crystal & space group & method & result \\
\hline
C18H20N6O10 & C2 & r²SCAN+rVV10 & C 2p electron count per atom (filled states) 2.6; occupied C 2p band centre relative to the VBM -5.06 eV; H 1s electron count per atom (filled states) 0.6; occupied H 1s band centre relative to the VBM -6.30 eV; O 2p electron count per atom (filled states) 4.6; occupied O 2p band centre relative to the VBM -3.69 eV \\
MoRb2Se4 & Pnma & r²SCAN+rVV10 & Rb 4p electron count per atom (filled states) 6.0; occupied Rb 4p band centre relative to the VBM -10.44 eV; Mo 4d electron count per atom (filled states) 5.0; Se 4p electron count per atom (filled states) 4.6; occupied Se 4p band centre relative to the VBM -1.88 eV \\
La5CO4 & Immm & r2SCAN & O 2p electron count per atom (filled states) 4.8; occupied O 2p band center relative to the Fermi level -5.10 eV \\
ZnRh2Sc2 & C2/c & r2SCAN & Sc 3d electron count per atom (filled states) 1.8; occupied Sc 3d band center relative to the Fermi level -2.28 eV; Rh 4d electron count per atom (filled states) 8.5; occupied Rh 4d band center relative to the Fermi level -2.60 eV; Zn 3d electron count per atom (filled states) 9.9; occupied Zn 3d band center relative to the Fermi level -7.28 eV \\
TmAgPb & P-62m & r2SCAN & Tm 5d electron count per atom (filled states) 2.0; occupied Tm 5d band center relative to the Fermi level -2.46 eV; Ag 4d electron count per atom (filled states) 9.8; occupied Ag 4d band center relative to the Fermi level -5.31 eV; Pb 6s electron count per atom (filled states) 1.5; occupied Pb 6s band center relative to the Fermi level -9.53 eV \\
InPt2GdSi & P4/nmm & r2SCAN & In 5s electron count per atom (filled states) 1.1; occupied In 5s band center relative to the Fermi level -6.14 eV; In 5p electron count per atom (filled states) 2.2; occupied In 5p band center relative to the Fermi level -3.43 eV; Si 3p electron count per atom (filled states) 2.9; occupied Si 3p band center relative to the Fermi level -4.40 eV \\
Ti2Cs5S6 & C2/c & r²SCAN+rVV10 & Cs 5p electron count per atom (filled states) 6.0; occupied Cs 5p band centre relative to the VBM -9.08 eV; Ti 3d electron count per atom (filled states) 2.7; occupied Ti 3d band centre relative to the VBM -2.68 eV; S 3p electron count per atom (filled states) 5.0; occupied S 3p band centre relative to the VBM -2.64 eV \\
Sn2Ni2ZrHf & Pm & r2SCAN & Sn 5s electron count per atom (filled states) 1.3; occupied Sn 5s band centre relative to the VBM -7.73 eV; Sn 5p electron count per atom (filled states) 3.1; occupied Sn 5p band centre relative to the VBM -2.56 eV \\
UAg3Cl2F6 & C2/m & r²SCAN+U & Cl 3p electron count per atom (filled states) 5.6; occupied Cl 3p band centre relative to the VBM -2.82 eV; F 2p electron count per atom (filled states) 5.4; occupied F 2p band centre relative to the VBM -4.74 eV \\
Cu5Pt6Zr & Cmmm & r2SCAN & Zr 4d electron count per atom (filled states) 3.0; occupied Zr 4d band center relative to the Fermi level -3.67 eV; Pt 5d electron count per atom (filled states) 9.1; occupied Pt 5d band center relative to the Fermi level -3.33 eV; Cu 3d electron count per atom (filled states) 9.7; occupied Cu 3d band center relative to the Fermi level -2.47 eV \\
MnK4F6 & R-3c & r²SCAN+U & K 3p electron count per atom (filled states) 6.0; occupied K 3p band centre relative to the VBM -12.53 eV; Mn 3d electron count per atom (filled states) 5.2; occupied Mn 3d band centre relative to the VBM -1.84 eV; F 2p electron count per atom (filled states) 5.8; occupied F 2p band centre relative to the VBM -3.63 eV \\
Tc2Tl3NaO8 & C2/m & r2SCAN & Tl 6s electron count per atom (filled states) 1.8; occupied Tl 6s band center relative to the Fermi level -4.99 eV; Tl 6p electron count per atom (filled states) 0.5; occupied Tl 6p band center relative to the Fermi level -5.30 eV; Tc 4d electron count per atom (filled states) 4.5; occupied Tc 4d band center relative to the Fermi level -6.49 eV \\